Calculations on Hg2SSe [P3m1] with PBE yield a unit cell volume of 116.5 Å³ and a number of formula units Z of 1.

With PET-OMat-S (machine-learned potential), we obtain for Ba2ZnAsBi [Cmc21] a cell volume of 713.5 Å³ and a number of formula units Z of 4.

Calculations on Rb3Mg2CdF9 [P-3m1] with r2SCAN yield a volume of the unit cell (Z = 1) of 217.2 Å³.

With r²SCAN+D3(BJ), we obtain for BiSb3Te4Br4 [Cm] a volume of the conventional unit cell (24 atoms) of 830.3 Å³ and a volume per atom of 34.60 Å³.